VSe$_{3}$ (P2$_{1}$/m); r2SCAN+rVV10 shifted to the HSE06 gap; refractive index n for 589 nm light polarised almost normal to the a–b plane: 3.63; n (λ = 589 nm, E at 13° to b): 4.30; principal refractive index at 589 nm (15° from a): 4.83
Ga$_{8}$Zn$_{3}$Sr$_{3}$ (Immm); DFT (r2SCAN); bare Drude plasma energy: 4.00 eV; lowest unscreened intraband plasma energy over electric-field directions: 3.01 eV; lowest-energy plasmon: 12.89 eV; −Re(ε)/Im(ε) at a wavelength of 633 nm: 0.11; solar absorptivity of the opaque material: 35 %; daylight transmittance of a 10 nm film: 15 %
GdHIBr (P6$_{3}$mc); r2SCAN+rVV10; E above hull: 5 meV per atom; cohesion energy: 3.95 eV/atom; ρ: 6.11 g/cm^3; ΔH$_{f}$ (incl. SOC): -1.550 eV/atom
Bi$_{4}$GeTe$_{7}$ (P$\bar{3}$m1); a fit to the RPA's screening (on r2SCAN's bands); inverse screening length: 1.16 Å⁻¹